r2SCAN+rVV10 with HSE06 band edges run on cubic Zn4TeSe3 [P-43m, #215], point defect v_Te, at the allowed chemical potentials that minimize its formation energy (remark: further charges may be stable) finished: formation energy with the Fermi level at midgap = 2.30 eV
r2SCAN+U run on monoclinic Ag2CuMnO4 [P2/m, #10], T/K = 300 finished: phonon thermal conductivity in the a direction inside one 100 nm grain = 4.8 W/(m·K), phonon thermal conductivity in the b direction inside one 100 nm grain = 16 W/(m·K), lattice thermal conductivity along the c axis within a single 100 nm grain = 8.6 W/(m·K)
r2SCAN+U run on trigonal Cu2InCrO4 [P-3m1, #164] finished: average electron effective mass = 0.56 mₑ
r2SCAN+rVV10 run on CsAlCl4 [Pnma], (100) surface, ending in Cl over Cs finished: offset of occupied surface levels above the VB edge = 0.28 eV, average surface stress (f_xx + f_yy)/2 (positive in tension) = 0.1 N/m
LDA run on CuNbO3 [P21/c], +2% biaxial strain in the (001) plane finished: strain-induced change in total energy = 7.702 meV per atom, mean in-plane stress σ_∥ (positive = tensile) = 5.990 GPa
r2SCAN run on MgHfPd2Cu2Al2 [P-4m2] finished: Im ε_inter at ħω = 3 eV = 10, Im ε_inter at ħω = 5 eV = 8.8
PET-MAD-S 1.6 (machine-learned potential) run on Pb4SnS3Se2 [I4/mmm] finished: formation energy per atom = -0.6 eV/atom
r2SCAN run on hexagonal SrGe2 [P6_3mc, #186] finished: colour parameter L* = 73, CIELAB red-green coordinate a* = 1, b* value = -5, C* (CIELAB color) = 5
r2SCAN run on rhombohedral K2Cd(CO3)2 [R-3m, #166] finished: formation energy per atom = -1.7 eV/atom
r2SCAN+rVV10 run on rhombohedral Sr3Y3MgS8 [R-3m, #166] finished: average Bader volume of Sr = 18.5 Å^3, average Bader volume of Y = 14.8 Å^3, average Bader volume of Mg = 6.0 Å^3, average Bader volume of S = 32.7 Å^3
HSE06 run on CdTe, v_Cd-v_Cd (remark: v_Cd–v_Cd(0) can rearrange into a lower defect; the host may rearrange around v_Cd–v_Cd(0); v_Cd–v_Cd can rearrange into a lower defect) finished: metastable acceptor ionization energy (-1/0) = 1.11 eV, metastable transition level ε(-1/0) measured down from the CBM = 0.40 eV
r2SCAN+SOC run on triclinic SrSi7P10 [P1, #1], holes (remark: The undoped crystal's own electrons and holes change the coefficient by 10 μV/K or more up to 10¹⁹ per cm³ at 900 K, and the second set's often at heavier doping and lower temperature too. Those values hang on the gap, and on giving electrons and holes the same relaxation time. r2SCAN usually makes a gap too narrow. HSE06 gives these bands a gap of 1.36 eV) finished: peak thermoelectric power factor per relaxation time at room temperature = 9.2 ×10¹⁰ W/(m K² s), peak thermoelectric power factor per relaxation time at 600 K = 14 ×10¹⁰ W/(m K² s), peak thermoelectric power factor per relaxation time at 900 K = 15 ×10¹⁰ W/(m K² s)
LDA run on trigonal Mo4STe7 [P3m1, #156], -1% uniaxial strain parallel to [0001] finished: V/N = 23 A^3/atom
r2SCAN+rVV10 run on C20H30Br2Th [Fmm2] finished: magnitude of e²qQ/h at the Br site = 72.3 MHz, position of the highest-frequency peak in the bromine NQR spectrum = 38.3 MHz
r2SCAN run on orthorhombic FeCoB2 [Pmc2_1, #26] finished: fractional change in magnetic moment per fractional change in volume = 2.51, bulk modulus = 275 GPa
r2SCAN+rVV10 run on rhombohedral Th2H2TeS2 [R-3m, #166] finished: in-plane electron effective mass m*_ab = 2.3 mₑ, electron effective mass m_e* along the c direction = 3.1 mₑ
r2SCAN run on tetragonal SrPd2SiP [I4mm, #107] finished: reflectance (λ = 450 nm) = 33 %, reflectance (λ = 550 nm) = 47 %, reflectance (λ = 633 nm) = 53 %, reflectance (λ = 650 nm) = 53 %
r2SCAN+rVV10 run on LaNi2(110) [Fd-3m]/NaInSe2(01-12) [R-3m] stack (remark: this method failed a lab check: work of separation) finished: ideal work of separation (W_sep) = 1.96 J m⁻²
r2SCAN+rVV10 run on amorphous Ge16Ag13Te42Se29 (remark: a learned potential made the glass) finished: specific heat capacity in the harmonic approximation at 500 K = 0.241 J g⁻¹ K⁻¹, specific heat capacity in the harmonic approximation at 600 K = 0.242 J g⁻¹ K⁻¹
HSE06@PBE run on monoclinic GaAlN2 [Cm, #8], -0.75% isotropic strain within the (100) plane finished: calculated minimum direct band gap = 4.396 eV
HSE06 run on tetragonal IrRhGe4 [P4/mmm, #123] (remark: doubtful: it includes the strain energy of another functional's geometry) finished: formation energy per atom = -0.4 eV/atom
r2SCAN run on Na3Y2InO6 [C2/m] finished: average Bader volume of Na = 8.3 Å^3, average Bader volume of Y = 12.3 Å^3, average Bader volume of In = 12.3 Å^3, average Bader volume of O = 16.3 Å^3
r2SCAN+rVV10 run on rhombohedral CsCmS2 [R-3m, #166] finished: total moment μ_tot = 0.00 μB per formula unit
HSE06 run on InN finished: calculated min. direct gap = 0.71 eV [observed: band gap 0.7 eV (300 K, direct)]
r2SCAN+rVV10 shifted to the HSE06 gap run on CaTmAgTe3 [P21/m] finished: refractive index (589 nm, nearly ⊥ ab plane) = 3.24, b-axis refractive index at 589 nm = 3.35, index of refraction at 6° to the a-axis for a wavelength of 589 nm = 3.42
r2SCAN run on orthorhombic Y4GeSi3(100) surface [Pmm2, #25], top layer Y2GeSi, then Y2Si2 and, on the other side, top layer Y2Si2, then Y2GeSi finished: γ_avg = 1.18 J m⁻², azimuthally averaged mean surface stress (tensile > 0) = 2.2 N/m
r2SCAN+rVV10 with HSE06 band edges run on zinc-blende MgTe, point defect Li_i, at the allowed chemical potentials that minimize its formation energy finished: charge-state +1 formation energy (E_F at the VB maximum) = -1.73 eV, charge-state 0 formation energy (E_F at the VB maximum) = 1.55 eV, charge-state -1 formation energy (E_F at the VB maximum) = 5.16 eV
r2SCAN+U run on Na2Mn3O7 [P-1] finished: elastic stiffness constant C24 = 9.6 GPa, elastic stiffness constant C25 = 0.0 GPa, elastic stiffness constant C26 = 53.4 GPa, elastic stiffness constant C34 = 8.0 GPa, elastic stiffness constant C35 = -9.2 GPa, elastic stiffness constant C36 = 19.2 GPa
PBEsol run on orthorhombic Al5P3As2 [Imm2, #44] finished: polycrystalline longitudinal elastic wave velocity v_l = 6.867 km s⁻¹, transverse sound velocity v_t of the polycrystalline aggregate = 3.837 km s⁻¹, Debye temperature derived from elastic moduli = 458.2 K
PBEsol run on tetragonal Sc4TaCd5 [P4/mmm, #123] finished: lowest optical phonon frequency at Γ (imaginary shown as negative) = 54.89 cm^-1
r2SCAN+rVV10 run on orthorhombic Ba2InSb2 [Cmc2_1, #36] finished: plasma energy ħω_p = 1.83 eV, root mean square (RMS) electron velocity on the Fermi surface = 4.16 ×10⁵ m/s, ρλ = 65.7 ×10⁻¹⁶ Ω m², minimum plasma frequency = 1.04 eV, Drude plasma energy (maximum over directions) = 2.75 eV, ρλ along the most favorable axis = 32.1 ×10⁻¹⁶ Ω m²
HSE06 run on sulvanite Cu3NbS4 [P-43m, #215], point defect Nb_i finished: transition level ε(+1/+2) measured from the VBM = 0.73 eV, transition level ε(+1/+2) measured down from the CBM = 1.90 eV, transition level ε(0/+1) measured from the VBM = 1.97 eV, donor ionization energy (0/+1) = 0.65 eV, acceptor ionization energy (-1/0) = 2.44 eV, transition level ε(-1/0) measured down from the CBM = 0.19 eV